DFT results

| compound | symmetry | case | theory | remark | result | expt. |
|---|---|---|---|---|---|---|
| monoclinic RuLa$_{2}$Ba$_{4}$SbO$_{12}$ | C2/m | - | DFT-r2SCAN | - | constant-volume heat capacity at 50 K 116 J/(mol K); constant-volume heat capacity at 100 K 230 J/(mol K); constant-volume heat capacity at 200 K 358 J/(mol K); constant-volume heat capacity at 298 K 418 J/(mol K); constant-volume heat capacity at 600 K 474 J/(mol K); constant-volume heat capacity at 1000 K 490 J/(mol K) | - |
| CaMg2SbAs | P3m1 | - | DFT-PBEsol | - | lowest zone-center optical phonon frequency (negative if imaginary) 93.04 cm^-1; average linear thermal expansion coefficient at 300 K 14.21 10⁻⁶/K; α$_{⊥c}$(300 K) 12.57 10⁻⁶/K; α$_{c}$ at 300 K 17.51 10⁻⁶/K; Grüneisen parameter at 300 K 1.302; constant-pressure heat capacity at 300 K 119.20 J/(mol K) | - |
| tetragonal Ru$_{2}$LaGeSi | I4mm | +2.25% biaxial strain in the (001) plane | PBEsol+DMFT | - | electronic specific heat coefficient C$_{el}$/T 5.415 mJ/(mol K²) | - |
| α-VSr$_{2}$O$_{4}$ | I4/mmm | +2.4% biaxial strain in the (100) plane | PBEsol+DMFT | - | electronic specific heat coefficient C$_{el}$/T 31.171 mJ/(mol K²) | - |
| cubic Os$_{4}$Zr$_{11}$ | Fm-3m | - | DFT-r2SCAN | - | E_above_hull 6 meV atom⁻¹; cohesive energy per atom 6.67 eV/atom; total DOS at the Fermi energy 0.80 per eV per atom; bare linear specific-heat coefficient γ$_{b}$ 28.3 mJ/(mol K²); crystallographic density D$_{x}$ 9.58 g/cm3; formation enthalpy with spin-orbit coupling -0.326 eV/atom | - |
| NbIr2Al | Fm-3m | - | PBEsol+DMFT | - | electronic specific heat coefficient C$_{el}$/T 15.216 mJ/(mol K²) | - |
| orthorhombic ZnRh$_{2}$Sc$_{2}$ | Immm | - | DFT-r2SCAN | - | E_above_hull 95 meV atom⁻¹; cohesive energy per atom 4.90 eV/atom; total DOS at the Fermi energy 0.52 per eV per atom; bare linear specific-heat coefficient γ$_{b}$ 6.15 mJ/(mol K²); crystallographic density D$_{x}$ 6.95 g/cm3 | - |
| 4H-SnSe$_{2}$ | - | - | r2SCAN+rVV10 | - | constant-volume heat capacity at 50 K 27.3 J/(mol K); constant-volume heat capacity at 100 K 53.7 J/(mol K); constant-volume heat capacity at 200 K 68.4 J/(mol K); constant-volume heat capacity at 298 K 71.7 J/(mol K); constant-volume heat capacity at 600 K 74.1 J/(mol K); constant-volume heat capacity at 1000 K 74.4 J/(mol K) | SnSe2 (P-3m1): heat capacity = 76.7 J/(mol K) (298.15 K) |
| LaNiAl | C2/m | - | PBEsol+DMFT | - | electronic specific heat coefficient C$_{el}$/T 3.405 mJ/(mol K²) | LaNiAl (phase not stated): Sommerfeld coefficient = 1.899 mJ/(mol K²) (heat capacity) |
| paramontroseite VO$_{2}$ | - | -0.8% biaxial strain in the (010) plane | PBEsol+DMFT | - | electronic specific heat coefficient C$_{el}$/T 26.301 mJ/(mol K²) | - |
| glassy Ge$_{20}$Pb$_{20}$O$_{60}$ | - | - | r2SCAN+rVV10 | a learned potential made the glass | vibrational entropy at 300 K 3.16 k_B per atom; ZPVE 61.7 meV atom⁻¹ | - |
| tetragonal Al$_{4}$FeMn | P4/mmm | - | PBEsol+DMFT | - | electronic specific heat coefficient C$_{el}$/T 32.592 mJ/(mol K²) | - |
| tetragonal Ni$_{3}$Pt$_{4}$Pd | I4/mmm | +0.5% biaxial strain in the (110) plane | PBEsol+DMFT | - | electronic specific heat coefficient C$_{el}$/T 51.240 mJ/(mol K²) | - |
| orthorhombic V$_{3}$HfN$_{2}$ | Amm2 | - | PBEsol+DMFT | - | electronic specific heat coefficient C$_{el}$/T 18.330 mJ/(mol K²) | - |
| tetragonal GaNi$_{3}$Co$_{4}$ | I4/mmm | +1% biaxial strain in the (001) plane | PBEsol+DMFT | - | electronic specific heat coefficient C$_{el}$/T 117.76 mJ/(mol K²) | - |
| MnPd8In2 | C2/m | - | DFT-r2SCAN | - | E_above_hull 57 meV atom⁻¹; cohesive energy per atom 4.14 eV/atom; total DOS at the Fermi energy 0.38 per eV per atom; bare linear specific-heat coefficient γ$_{b}$ 9.8 mJ/(mol K²); crystallographic density D$_{x}$ 10.86 g/cm3 | - |
| hexagonal V$_{2}$TiTa$_{3}$N$_{6}$ | P-6 | - | PBEsol+DMFT | - | electronic specific heat coefficient C$_{el}$/T 7.34 mJ/(mol K²) | - |
| amorphous Co71Ta18Si11 | - | - | DFT-r2SCAN | a learned potential made the glass | vibrational entropy at 300 K 3.67 k_B per atom; ZPVE 36.8 meV atom⁻¹ | - |
| pyrite-type MnTe2 | Pa-3 | - | r2SCAN+rVV10 | - | constant-volume heat capacity at 50 K 35.7 J/(mol K); constant-volume heat capacity at 100 K 59.7 J/(mol K); constant-volume heat capacity at 200 K 70.5 J/(mol K); constant-volume heat capacity at 298 K 72.9 J/(mol K); constant-volume heat capacity at 600 K 74.4 J/(mol K); constant-volume heat capacity at 1000 K 74.7 J/(mol K) | heat capacity = 18.618 cal/(mol K) (298 K) |
| hexagonal CaB$_{2}$O$_{4}$ | P6$_{3}$ | - | a learned potential, harmonic, at constant volume, on a structure that the potential relaxed and DFT didn't | - | harmonic heat capacity at 298 K by a learned potential 95.2 J/(mol K) | CaB2O4 (Pbcn): heat capacity = 103.98 J/(mol K) (single crystal, 298 K) |
| hexagonal Zr$_{5}$CSb$_{3}$ | P6$_{3}$/mcm | - | DFT-r2SCAN | - | vibrational entropy S$_{vib}$ at T = 50 K 26.1 J/(mol K); vibrational entropy S$_{vib}$ at T = 100 K 94.5 J/(mol K); vibrational entropy S$_{vib}$ at T = 200 K 209.7 J/(mol K); vibrational entropy S$_{vib}$ at T = 298 K 288.9 J/(mol K); vibrational entropy S$_{vib}$ at T = 600 K 439.2 J/(mol K); vibrational entropy S$_{vib}$ at T = 1000 K 552.6 J/(mol K) | - |
| hexagonal VS | P-6m2 | - | DFT-PBEsol | - | average linear thermal expansion coefficient at 300 K 8.101 10⁻⁶/K; Grüneisen parameter at 300 K 1.624; constant-pressure heat capacity at 300 K 43.04 J/(mol K); entropy at 298.15 K 38.62 J/(mol K) | VS (phase not stated): standard entropy = 60.7 J/(mol K) (298 K) |
| SrRhGeSi2 | I4mm | - | DFT-r2SCAN | - | E_above_hull 43 meV atom⁻¹; cohesive energy per atom 4.71 eV/atom; total DOS at the Fermi energy 0.35 per eV per atom; bare linear specific-heat coefficient γ$_{b}$ 4.20 mJ/(mol K²); crystallographic density D$_{x}$ 5.66 g/cm3 | - |
| hexagonal Zn$_{2}$Ba$_{2}$GeSi | P-6m2 | - | DFT-r2SCAN | - | E_above_hull 1 meV atom⁻¹; cohesive energy per atom 3.13 eV/atom; total DOS at the Fermi energy 0.19 per eV per atom; bare linear specific-heat coefficient γ$_{b}$ 2.64 mJ/(mol K²); crystallographic density D$_{x}$ 5.14 g/cm3 | - |
| tetragonal Cu$_{3}$NiZr$_{8}$ | P4/mmm | - | DFT-r2SCAN | - | E_above_hull 15 meV atom⁻¹; cohesive energy per atom 5.31 eV/atom; total DOS at the Fermi energy 0.52 per eV per atom; bare linear specific-heat coefficient γ$_{b}$ 14.9 mJ/(mol K²); crystallographic density D$_{x}$ 7.09 g/cm3 | - |
| MnGaSe3 | Cmc21 | - | r2SCAN+rVV10 | - | E_above_hull 26 meV atom⁻¹; cohesive energy per atom 3.64 eV/atom; total DOS at the Fermi energy 0.25 per eV per atom; bare linear specific-heat coefficient γ$_{b}$ 2.95 mJ/(mol K²); crystallographic density D$_{x}$ 5.26 g/cm3 | - |
| tetragonal TiErGe | P4/nmm | - | DFT-r2SCAN | - | E_above_hull 0.0 meV atom⁻¹; total DOS at the Fermi energy 0.39 per eV per atom; bare linear specific-heat coefficient γ$_{b}$ 2.73 mJ/(mol K²); crystallographic density D$_{x}$ 7.77 g/cm3; net non-4f magnetic moment 0.50 μB per formula unit | - |
| tetragonal Pt$_{2}$NiV | P4/mmm | - | PBEsol+DMFT | - | electronic specific heat coefficient C$_{el}$/T 33.944 mJ/(mol K²) | - |
| monoclinic NbTi$_{5}$O$_{12}$ | C2/m | - | r2SCAN, quasi-harmonic to first order, at constant pressure, with the electrons' part, if any | - | constant-pressure heat capacity C$_{p}$ at 300 K computed with the r2SCAN functional 356 J/(mol K) | - |
| monoclinic Ni$_{2}$CoPt$_{6}$Zn$_{3}$ | C2/m | on the lattice of Mg3Pt6CoNi2 | PBEsol+DMFT | - | electronic specific heat coefficient C$_{el}$/T 210.2 mJ/(mol K²) | - |
| Mg6RhPd2 | P-3m1 | - | DFT-r2SCAN | - | E_above_hull 51 meV atom⁻¹; cohesive energy per atom 3.10 eV/atom; total DOS at the Fermi energy 0.41 per eV per atom; bare linear specific-heat coefficient γ$_{b}$ 8.64 mJ/(mol K²); crystallographic density D$_{x}$ 4.98 g/cm3 | - |
| tetragonal Ca$_{2}$Sr$_{2}$Sb$_{2}$O | I4/mmm | - | r2SCAN, harmonic, at constant volume | - | constant-volume heat capacity at 298 K (r2SCAN, harmonic approximation) 165.2 J/(mol K) | - |